We ran r²SCAN+rVV10 on Hf$_{2}$SbTe$_{2}$ [P2$_{1}$/m] and found that its ε$_{2}$ at 3 eV excluding the intraband (Drude) term is 9.9 and its ε$_{2}$ at 5 eV excluding the intraband (Drude) term is 8.8.
When tetragonal CrB [I4$_{1}$/amd] is calculated with PBEsol+DMFT, the maximum PM-phase persistent d-shell moment is 0.165 μB, the instantaneous d-shell moment (maximum over sites) is 1.868 μB and the mass enhancement factor is 1.230.
We ran DFT-r2SCAN on AgPd$_{2}$(PO$_{4}$)$_{2}$ [Fddd] (300 K) and found that its cubic anharmonicity of the forces at classical thermal amplitudes as a percentage of the harmonic term is 14, its four-phonon percentage of the total scattering rate of heat-carrying phonons is 12 and its coherence contribution to lattice thermal conductivity in percent is 8.
We ran DFT-r2SCAN on RbGaPH [P3m1] and found that its enthalpy of formation is -0.47 eV atom⁻¹.
When FrP$_{5}$ [Pmc2$_{1}$] is calculated with r²SCAN+rVV10, the 3p orbital population per P atom (occupied states) is 3.5 and the normalized first moment of the occupied P 3p projected density of states about the VBM is -3.41 eV.
We ran DFT-r2SCAN on AgPdTe [P4/nmm] and found that its ε$_{2}$ at 0.5 eV excluding the intraband (Drude) term is 20, its ε$_{2}$ at 0.75 eV excluding the intraband (Drude) term is 28, its ε$_{2}$ at 1 eV excluding the intraband (Drude) term is 18, its ε$_{2}$ at 1.25 eV excluding the intraband (Drude) term is 8.3, its ε$_{2}$ at 1.5 eV excluding the intraband (Drude) term is 4.1 and its ε$_{2}$ at 2 eV excluding the intraband (Drude) term is 2.5.
When Sr$_{6}$Fe$_{5}$O$_{15}$ [P1] is calculated with r²SCAN+U, the C24 is 5.8 GPa, the C25 is 14.5 GPa, the C26 is 6.7 GPa, the C34 is 7.3 GPa, the C35 is 9.5 GPa and the C36 is 12.5 GPa.
When Tl$_{9}$NpTe$_{6}$ [I4/m] is calculated with r²SCAN+rVV10, the volume magnetization μ$_{0M}$ is 0.089 T.